Co2HfGa (space group P4/mmm, tetragonal) by r²SCAN -> volume of the unit cell (Z = 1) 53.56 Å³
Bi2TiO5 (space group Cmc21, orthorhombic) by HSEsol -> conventional cell volume 483.2 Å³, number of formula units Z 4, volume per atom 15.10 Å³
Tl2AgSb (space group Amm2, orthorhombic) by r²SCAN -> unit cell volume 233.8 Å³, number of atoms in the cell 8
chalcopyrite CuTlTe2 by r²SCAN+SOC -> unit cell volume (Z = 4) 501.2 Å³
Co2Ni2ZnSi5 (space group P-3m1, trigonal) by PBEsol -> volume of the unit cell 119.9 Å³, number of formula units Z 1
MgCr3O9 (space group Cc, monoclinic) by r²SCAN+U -> volume of the unit cell (Z = 4) 793.5 Å³
AuCoF6 (space group P-1) by r²SCAN+rVV10 -> cell volume V 102.9 Å³, number of atoms in the cell 8, volume per atom 12.86 Å³
melilite-type Sr2MgSi2O7 by HSEsol -> volume of the unit cell 324.2 Å³, number of atoms in the cell 24, volume per atom 13.51 Å³
HfNb2TiN2 (space group Pm, monoclinic) by HSE06 -> volume of the unit cell (6 atoms) 80.43 Å³
SrAlSn (space group P63mc, hexagonal) by LDA -> conventional cell volume 164.2 Å³, number of formula units Z 2
Heusler Co2MnSn by BLYP -> unit cell volume 225.1 Å³, number of formula units Z 4
KYZrO4 (space group P-421m, tetragonal) by r²SCAN -> unit-cell volume 425.0 Å³, number of atoms in the cell 28